Simulation summary

compound & space group & method & result \\
\hline
CsCr(CO3)2 & R-3 & HSE06 & largest unsigned sphere-projected magnetic moment among chromium sites 2.48 μ_B \\
Cu7Be(102) slab & #123 & r2SCAN & surface energy σ 1.8 J m⁻² \\